With r2SCAN, we obtain for Cu<sub>13</sub>Ge<sub>3</sub>WS<sub>16</sub> (space group #218) a reflectance at 450 nm of 26 %, a reflectance at 550 nm of 36 %, a reflectance at 633 nm of 32 % and a reflectance at 650 nm of 32 %.
Calculations on AgCuCo<sub>6</sub> (space group #25) with LDA yield a DOS within ~0.2 eV of E<sub>F</sub> of 1.152 states/eV per atom, a spin polarization ratio near the Fermi energy of -71.91 % and a maximum spin magnetic moment on a single atom of 1.686 μ_B.